First-principles data

Zr3Nb3Ir2 (Pmm2), +3.38% [100]/[001] shear strain / PBEsol+DMFT / electronic heat capacity coefficient γ 14.600 mJ/(mol K²)
Li2BaMg(PO4)2 (P-3) / DFT-r2SCAN / vibrational entropy (50 K) 11 J/(mol K) / vibrational entropy (100 K) 48 J/(mol K) / vibrational entropy (200 K) 140 J/(mol K) / vibrational entropy (298 K) 224 J/(mol K) / vibrational entropy (600 K) 416 J/(mol K) / vibrational entropy (1000 K) 580 J/(mol K)